| crystal | space group | functional | remark | result |
|---|---|---|---|---|
| GeSiO4 | P2_1, no. 4 | MACE-MPA-0+D3(BJ) (machine-learned potential) | - | unit cell volume (12 atoms) 174.1 Å³ |
| ScWC | F-43m, no. 216 | r2SCAN meta-GGA | - | unit cell volume (Z = 16) 679.2 Å³ |
| Ti2RuBi | P4/nmm, no. 129 | r2SCAN meta-GGA | - | unit cell volume 178.1 Å³; number of formula units Z 2 |
| half-Heusler MgAgSb | - | r2SCAN meta-GGA | - | unit cell volume 276.1 Å³; number of atoms in the cell 12; volume per atom 23.01 Å³ |
| MgTaAu2 | P4/mmm | DFT-LDA | - | unit cell volume (4 atoms) 65.90 Å³ |
| NaIn3 | Fm-3m, no. 225 | DFT-LDA | - | unit cell volume 381.6 Å³; number of formula units Z 4; volume per atom 23.85 Å³ |
| NiAl3 | Pnma, no. 62 | EAM (force field) | doubtful: it relaxed to a cell whose proportions differ from the given one's by over 8% | unit cell volume (Z = 4) 237.7 Å³ |
| BaCu2O3 | P2/m, no. 10 | DFT (PBEsol) | doubtful: it relaxed to a cell whose proportions differ from the given one's by over 8% | unit cell volume (6 atoms) 87.86 Å³; volume per atom 14.64 Å³ |
| TlInS2-III | P63/mmc | MACE-MPA-0 (machine-learned potential) | - | unit cell volume (Z = 2) 197.9 Å³ |
| Co6PdPtSi8 | R3, no. 146 | GFN1-xTB (tight binding) | - | unit cell volume (hexagonal axes, Z = 3) 596.0 Å³ |
| MgZn3O4 | P3m1 | SevenNet-l3i5 (machine-learned potential) | - | unit cell volume 98.93 Å³; number of formula units Z 1 |
| LuIn3 | Pm-3m, no. 221 | MACE-MPA-0 (machine-learned potential) | - | unit cell volume 97.20 Å³; number of atoms in the cell 4 |